First-principles data

Compound, Symmetry, Functional, Remark, Result, measured
WMgHoLiN4, "Pna21, #33", r2SCAN, -, theoretical density 6.67 g/cc; formation energy with respect to competing phases 14 meV atom⁻¹, -
ruarsite (RuAsS), -, r2SCAN+rVV10, -, theoretical density 7.15 g/cc; formation energy with respect to competing phases -17 meV atom⁻¹; cohesive energy E_c 4.90 eV/atom, "density 7.08 g/cm³ (arsenopyrite type, 298 K, X-ray density)"
"HfLaZrAlOxNy glass (Hf:La:Zr:Al = 49:21:17:13, O:N = 94:6)", -, r2SCAN+rVV10, a learned potential made the glass, density (d) 7.305 g/cc; E-modulus 120.005 GPa; average cation coordination number 6.126; bond length averaged over all bonds 2.180 Å; formation energy per atom (E_form) -3.540 eV/atom, -
InSr6Ba2, "Pm, #6", r2SCAN, -, theoretical density 3.06 g/cc, -
"SiBMgOxNy glass (Si:B:Mg = 74:16:10, O:N = 44:56)", -, r2SCAN+rVV10, a learned potential made the glass, density (d) 2.630 g/cc; E-modulus 145.767 GPa; average cation coordination number 3.902; bond length averaged over all bonds 1.716 Å; formation energy per atom (E_form) -1.778 eV/atom, -
InPd8Ni6, "Fmmm, #69", r2SCAN, -, theoretical density 10.78 g/cc; formation energy with respect to competing phases 38 meV atom⁻¹; cohesive energy E_c 4.32 eV/atom; N(E_F) 0.65 per eV per atom, -
KYb2F7, Cmmm, r2SCAN, -, theoretical density 5.29 g/cc, -
L10 IrTa, -, r2SCAN, -, theoretical density 19.57 g/cc; mean NN distance 2.796 Å; a-axis lattice constant 2.868 Å; lattice constant c 3.849 Å; avg. NN distance at the Ta site (12 neighbors) 2.820 Å, -
In2GaBBi2Sb2, "Pmm2, #25", r2SCAN, -, theoretical density 6.629 g/cc; mean NN distance 2.572 Å; a-axis lattice constant 4.404 Å; unit-cell parameter b 8.674 Å; lattice constant c 6.372 Å; first-shell ⟨d⟩ at the Bi site 2.710 Å, -
Zr2SiN4, "Fddd, #70", r2SCAN, -, theoretical density 5.30 g/cc; formation energy with respect to competing phases 91 meV atom⁻¹; cohesive energy E_c 6.57 eV/atom, -
Ta2SrN3, "P63/mcm, #193", r2SCAN, -, theoretical density 11.22 g/cc; formation energy with respect to competing phases 287 meV atom⁻¹; cohesive energy E_c 6.42 eV/atom; N(E_F) 0.11 per eV per atom, -
GaYBaTe4, "Pnma, #62", r2SCAN, -, theoretical density 4.94 g/cc; cohesive energy E_c 3.90 eV/atom, -
Al0.62Hf0.24Mg0.14O1.55 glass, -, r2SCAN+rVV10, a learned potential made the glass, mass per unit volume 5.06 g/cc, -
MoZrTaS6, "P3m1, #156", rVV10, -, theoretical density 5.098 g/cc; mean NN distance 2.513 Å; a-axis lattice constant 3.391 Å; lattice constant c 18.33 Å; avg. NN distance at the Zr site (6 neighbors) 2.554 Å, -
In2Te, P-3m1, HSE06+D3, -, theoretical density 6.91 g/cc; formation energy with respect to competing phases 45 meV atom⁻¹, In2Te (phase not stated): density 6.47 g/cm³
Al0.55Hf0.35Si0.1O1.725 glass, -, r2SCAN+rVV10, a learned potential made the glass, mass per unit volume 5.80 g/cc, -
LiCa2ICl3F, P-1, r2SCAN+rVV10, -, theoretical density 2.31 g/cc; formation energy with respect to competing phases 104 meV atom⁻¹; cohesive energy E_c 4.19 eV/atom, -
K6Si2O7, "P21/c, #14", r2SCAN+rVV10, -, theoretical density 2.68 g/cc; formation energy with respect to competing phases -26 meV atom⁻¹; cohesive energy E_c 4.75 eV/atom, -
Ge0.28As0.27Te0.2Se0.25 glass, -, r2SCAN+rVV10, a learned potential made the glass, density (d) 4.905 g/cc; E-modulus 24.644 GPa; average coordination number Z 2.813; bond length averaged over all bonds 2.507 Å; formation energy per atom (E_form) -0.021 eV/atom, -
ZrTiFe4, F-43m, r2SCAN, -, theoretical density 7.11 g/cc; formation energy with respect to competing phases 0 meV atom⁻¹; cohesive energy E_c 5.05 eV/atom; N(E_F) 0.66 per eV per atom, -
RuScAg2O5, "Pnma, #62", r2SCAN, -, theoretical density 6.38 g/cc; formation energy with respect to competing phases 200 meV atom⁻¹; cohesive energy E_c 4.72 eV/atom, -
TaPt7Pd8F48, "P-1, #2", r2SCAN0, -, theoretical density 6.43 g/cc; formation energy with respect to competing phases 19 meV atom⁻¹, -
amorphous Zn45In39W16 oxide, -, r2SCAN+rVV10, a learned potential made the glass, mass per unit volume 6.56 g/cc, -
AuSbS, Pnma, r2SCAN, -, theoretical density 7.37 g/cc; formation energy with respect to competing phases 190 meV atom⁻¹; cohesive energy E_c 2.96 eV/atom; N(E_F) 0.06 per eV per atom, -